{"formula": "HfSiO4(101) (I4_1/amd)/1L WS2 stack", "xc": "r2SCAN+rVV10", "remark": "this method missed its lab check", "electronic permittivity of the film along the normal": 3.77}
{"formula": "ScAl3N4(010) (Cm)/1L MoS2 stack", "xc": "r2SCAN+rVV10", "remark": "this method missed its lab check", "electronic permittivity of the film along the normal": 4.80}
{"formula": "Pnma YF3(010) on Fm-3m TiN(100)", "xc": "r2SCAN+rVV10", "remark": "this method missed its lab check", "electronic permittivity of the film along the normal": 2.59}
{"formula": "Ga2O3(0001) (R-3c)/W(111) (Im-3m) stack", "xc": "r2SCAN+rVV10", "remark": "this method missed its lab check", "electronic permittivity of the film along the normal": 3.99}